DFT results

Compound	Space group	Case	observed	Functional	Remark	Result
LiTa3O8	No. 14	electrons as charge carriers	-	HSE06+SOC	-	highest power factor over relaxation time (300 K) 5.5 ×10¹⁰ W/(m K² s); highest power factor over relaxation time (600 K) 8.7 ×10¹⁰ W/(m K² s); highest power factor over relaxation time (900 K) 10 ×10¹⁰ W/(m K² s)
Fm-3m Rb2PtCl6(110) on R-3m KNdTe2(10-14)	-	-	-	r2SCAN+rVV10	-	work of separation 0.27 J/m²; shortest distance across 2.93 Å; interface dipole 0.42 eV
K8PbTe6	No. 121	-	-	r2SCAN+rVV10	-	mean Bader basin volume (K) 22.6 Å³; mean Bader basin volume (Pb) 36.1 Å³; mean Bader basin volume (Te) 55.4 Å³
ordered SnTe0.2Se0.8	No. 12	-	SnTe0.2Se0.8 (alloy, Pnma): optical gap = 0.6 eV (298 K, Te content approximately 20%, near solubility limit)	HSE	-	calculated band gap with spin-orbit coupling 0.14 eV
ordered YSe1.75S0.25	No. 1	-	-	r²SCAN	without LO-TO splitting	highest zone-center phonon 242 cm⁻¹
C10H10N4O3	No. 5	-	-	r2SCAN+rVV10 shifted to the HSE06 gap	-	refractive index at 589 nm (at 44° from c) 1.67; refractive index at 589 nm (along b) 2.01; refractive index at 589 nm (at 44° from a) 2.04
La2Ru2Ge	No. 15	99Ru Mössbauer spectrum	-	r²SCAN	-	isomer shift against Ru metal (Ru) -0.06 mm/s; quadrupole coupling (Ru) -0.68 mm/s; field gradient Vzz (Ru) -8.80 ×10²¹ V/m²; field gradient's asymmetry (Ru) 0.91
Ru2Ge	No. 62	-	-	r2SCAN+D3(BJ)	-	volume 13.6 Å³ per atom
Mo3Ge(100)/Ti3B4(001) interface	-	-	-	r2SCAN+rVV10	-	work of separation 4.08 J/m²; shortest distance across 2.37 Å; contact potential 0.0685 eV
K5VI8	No. 65	-	-	r2SCAN+U+rVV10	-	site moments (V) 2.04 μB
rock-salt PbSe	-	F_Se, in the growth that favours it most	-	r2SCAN+rVV10 with HSE06 band edges	further charges may be stable	formation energy with Fermi level at valence band top (charge +1) 0.27 eV; formation energy with Fermi level at valence band top (charge 0) 0.99 eV
CoPt2Zn	No. 123	-	-	r²SCAN	-	volume 13.8 Å³ per atom
La4Bi2O	P4/nmm	-	-	r2SCAN+rVV10	-	formation energy -1.64 eV per atom
GdSbI6	No. 5	-	-	HSE	-	calculated least direct gap 3.11 eV
PdAu4Sn	P-1	-	-	HSEsol	-	density of states within about 0.4 eV of the Fermi level 0.271 states/eV per atom
Zr4GaC2S	P-6m2	-	-	r²SCAN	-	resistivity times mean free path along worst axis 54.8 ×10⁻¹⁶ Ω m²
LaNi2Cu9	No. 141	-	-	r²SCAN	-	quadrupole coupling size (Ni) 7.67 MHz; highest NQR line (Ni) 4.21 MHz
Hg2Sn3S8	No. 12	-	-	r2SCAN+rVV10	-	calculated least direct gap 1.12 eV; calculated band gap with spin-orbit coupling 1.00 eV
CaY2Al9	No. 166	Sr_Y, 1 in 8	-	GGA-PBEsol	-	density of states within about 0.4 eV of the Fermi level 0.456 states/eV per atom
Na4Mn2(P2O7)F6	No. 13	-	-	r2SCAN+U	-	field gradient Vzz (P) 5.61 ×10²¹ V/m²; field gradient's asymmetry (P) 0.53
WOF4 (121) surface	No. 87	-	-	r2SCAN+U+rVV10	-	surface energy 0.07 J/m²
Y3Sb2Se	No. 164	-	-	r2SCAN+rVV10	-	field gradient Vzz (Sb) 1.49 ×10²¹ V/m²; field gradient's asymmetry (Sb) 0.00; quadrupole coupling size (Sb) 19.5 MHz; highest NQR line (Sb) 5.85 MHz; field gradient Vzz (Se) -4.28 ×10²¹ V/m²; field gradient's asymmetry (Se) 0.00
SrCaBiI	No. 160	-	-	r²SCAN	-	lowest optical phonon at the zone centre (negative if imaginary) 44.76 cm⁻¹; mean lattice thermal conductivity at 300 K 0.663 W/(m K); lattice thermal conductivity across the c axis at 300 K 0.725 W/(m K); lattice thermal conductivity along the c axis at 300 K 0.538 W/(m K); mean lattice thermal conductivity at 300 K with a single isotope of each element 0.665 W/(m K)
Ta3NiAl2N	No. 227	-	-	r²SCAN	-	volume 13.6 Å³ per atom
Sr3As2	Pnma	holes	-	HSE06+SOC	-	highest power factor over relaxation time (with a coefficient of at least 100 microvolt per K, 300 K) 4.4 ×10¹⁰ W/(m K² s)
TiCuB	No. 63	-	-	r²SCAN	without LO-TO splitting	highest zone-center phonon 871 cm⁻¹
Ti2MoC2Si	No. 187	Vac_Ti× (3-fold site), 48-atom cell	-	r²SCAN	-	mean outward shift of the defect site's first shell of neighbours 0.057 Å; largest shift of a host atom 0.129 Å
Ba5Ga5Sb	No. 187	-	-	r²SCAN	-	colour CIELAB (L*) 75; colour CIELAB (a*) 2; colour CIELAB (b*) 0.00; colour CIELAB (C*) 2
PtS	No. 131	-	-	HSE	-	lowest optical phonon at the zone centre (negative if imaginary) 112.8 cm⁻¹
HfFe6Ge6	No. 71	-	-	r²SCAN	-	electrons per atom (filled shells, Hf 5d) 3.3; band centre from the Fermi level (filled shells, Hf 5d) -3.18 eV; electrons per atom (filled shells, Fe 3d) 6.8; band centre from the Fermi level (filled shells, Fe 3d) -2.95 eV; electrons per atom (filled shells, Ge 4s) 1.4; band centre from the Fermi level (filled shells, Ge 4s) -9.46 eV
Na(O2)2	P4/mbm	-	-	r2SCAN shifted to the HSE06 gap	-	refractive index at long wavelengths 2.24; electronic permittivity 5.01; refractive index at 589 nm 2.18; birefringence at long wavelengths 1.224; birefringence at 589 nm 1.067; onset of direct absorption at 1 per μm 1.45 eV
monolayer In2Se3-oct stacked on monolayer HfSeS	-	-	-	r2SCAN+rVV10 with HSE06 band edges	this method failed a lab check: barrier for holes	hole barrier from the lower sheet into the upper 0.750 eV